Task: estimate the r²SCAN+U result for Sr2W3O10 (space group C2/m).
Answer: net moment 0.00 μB per atom

Task: estimate the r2SCAN meta-GGA result for YbMgSn (space group P-62m).
Answer: shear modulus 37.4 GPa, Young's modulus 89.4 GPa, Poisson ratio 0.19, density 6.77 g/cm³, hydrostatic bulk modulus 48.6 GPa and universal anisotropy index 0.12

Q: What does r²SCAN+U shifted to the HSE06 gap give for CaFeSn2O6 (space group P4_2/nmc)?
A: The calculated onset above band gap is 1.77 eV, the onset of direct absorption at 10 per μm is 4.24 eV, the direct absorption at 589 nm is 0.078 per μm and the efficiency of an ideal solar cell 0.5 μm thick by direct absorption is 3.6 %.

Q: What does r2SCAN meta-GGA give for Fe2Si3 (space group P-3m1)?
A: The net moment is 0.00 μB per atom.

Q: What does r2SCAN meta-GGA give for SrIrO4 (space group Pbcm)?
A: The vibrational free energy (50 K) is 63 meV/atom, the vibrational free energy (100 K) is 61 meV/atom, the vibrational free energy (200 K) is 51 meV/atom, the vibrational free energy (298 K) is 33 meV/atom, the vibrational free energy (600 K) is -59 meV/atom and the vibrational free energy (1000 K) is -236 meV/atom.

Task: estimate the r²SCAN+rVV10 result for C18H33N3O5 (space group P1).
Answer: nearest neighbours (H–N) 1.02 Å, nearest neighbours (C–H) 1.09 Å, nearest neighbours (C–O) 1.23 Å and nearest neighbours (O–N) 1.38 Å

Task: estimate the HSE06 hybrid DFT result for BaAg2Sn2 (space group I4/mmm) (+0.75% biaxial strain in the (100) plane).
Answer: calculated band gap 0.00 eV

Q: What does r²SCAN+rVV10 give for C13H12Cl2N2OZn (space group P-1)?
A: The energy of formation is -0.20 eV per atom.